Calculated properties

With DFT-r2SCAN, we obtain for ScMg2Al20 [Cmmm, #65] a cell volume V of 1530 Å³ and a number of formula units Z of 4.

With DFT-r2SCAN, we obtain for LiRh4S8 [P-3m1, #164] a cell volume V of 223.1 Å³ and a number of formula units Z of 1.

Calculations on LaNiGeSi [Cmcm, #63] with DFT (LDA) yield a cell volume V (16 atoms) of 282.1 Å³.

With DFT-r2SCAN, we obtain for TaNbWMo [P-43m] a cell volume V of 267.6 Å³, a number of formula units Z of 4 and a volume per atom of 16.72 Å³.

Calculations on B2 LaIn with WC yield a cell volume V (Z = 1) of 59.56 Å³ and a volume per atom of 29.78 Å³.

With DFT-HSE06, we obtain for K2Mg2AsP [Pmma, #51] a cell volume V of 311.5 Å³ and a number of atoms in the cell of 12.

Calculations on TaWMo3N5 [P3m1, #156] with DFT (LDA) yield a cell volume V of 99.56 Å³ and a number of formula units Z of 1.

Calculations on CaZrSO6 [P312, #149] with DFT-HSE06 yield a cell volume V (9 atoms) of 108.4 Å³.

Calculations on chalcopyrite AgGaSe2 [I-42d] with optB86b-vdW yield a cell volume V of 401.1 Å³ and a number of formula units Z of 4.

With DFT-r2SCAN, we obtain for Cs2LiInCl6 [P-3m1, #164] a cell volume V of 290.6 Å³ and a number of formula units Z of 1.

Calculations on In2O3 [Pbcn] with DFT-PBE yield a cell volume V of 254.9 Å³, a number of atoms in the cell of 20 and a volume per atom of 12.74 Å³.

Calculations on Al3GaO6 [Cm] with DFT-PBE yield a cell volume V of 198.6 Å³ and a number of atoms in the cell of 20.

With vdW-DF3-opt2, we obtain for CsGeO6Cl [P312, #149] a cell volume V of 133.7 Å³ and a number of formula units Z of 1.

With PET-OMat-S (machine-learned potential), we obtain for CaYS2 [P4/mmm, #123] a cell volume V (4 atoms) of 87.58 Å³ and a volume per atom of 21.90 Å³.

With DFT-r2SCAN, we obtain for orthorhombic PtGe a cell volume V of 131.4 Å³ and a number of atoms in the cell of 8.

Calculations on Zn3As2 [P42/nmc, #137] with DFT-PBEsol yield a cell volume V (Z = 8) of 796.5 Å³.

With DFT-PBEsol, we obtain for CdZr2Mo [P4/mmm] a cell volume V (4 atoms) of 78.04 Å³ and a volume per atom of 19.51 Å³.

Calculations on MnInSn [Pmmm, #47] with DFT-HSE06 yield a cell volume V of 146.8 Å³, a number of atoms in the cell of 6 and a volume per atom of 24.47 Å³.

With rSCAN, we obtain for Hf2CTe [P63/mmc] a cell volume V of 139.9 Å³, a number of formula units Z of 2 and a volume per atom of 17.49 Å³.

With DFT-r2SCAN, we obtain for Co2Rh3Pd [Cmcm, #63] a cell volume V (24 atoms) of 319.4 Å³.

With optPBE-vdW, we obtain for C18H19I2FeN6O3S2 [Cc, #9] (remark: doubtful) a cell volume V of 2444 Å³ and a number of formula units Z of 4.

Calculations on RbGeCl3 [R3m, #160] with r²SCAN+rVV10 yield a cell volume V (hexagonal axes, Z = 3) of 442.2 Å³.

Calculations on BaMg2Cd2 [I4/mmm] with DFT-PBEsol yield a cell volume V (10 atoms) of 283.7 Å³.

Calculations on Ag2PdSn [Pm, #6] with DFT-PBE yield a cell volume V (8 atoms) of 148.3 Å³.

Calculations on Rh2Cu2Zn [R-3m] with DFT-r2SCAN yield a cell volume V (hexagonal axes, 15 atoms) of 193.6 Å³.

Calculations on MnPt2Zn8 [Immm, #71] with DFT-r2SCAN (remark: not the ground state) yield a cell volume V of 320.1 Å³ and a number of formula units Z of 2.

With DFT-PBE, we obtain for Cu2NbSbO6 [R-3, #148] a cell volume V (hexagonal axes) of 340.0 Å³, a number of atoms in the cell of 30 and a volume per atom of 11.33 Å³.

With rVV10, we obtain for Mo2W2ReS9Te [Cm, #8] a cell volume V of 585.2 Å³ and a number of atoms in the cell of 30.

Calculations on Nb5Si2As [I4/mcm, #140] with r²SCAN+rVV10 yield a cell volume V of 515.8 Å³, a number of formula units Z of 4 and a volume per atom of 16.12 Å³.

Calculations on GeScGaTe4 [R3m, #160] with rev-vdW-DF2 yield a cell volume V (hexagonal axes) of 592.4 Å³ and a number of formula units Z of 3.

Calculations on NbTe2 [Cm] with r²SCAN+D3(BJ)-ATM yield a cell volume V (6 atoms) of 163.0 Å³.

With DFT (LDA), we obtain for Ti5Fe3Rh5Sn5 [I-4m2] a cell volume V of 558.0 Å³ and a number of formula units Z of 2.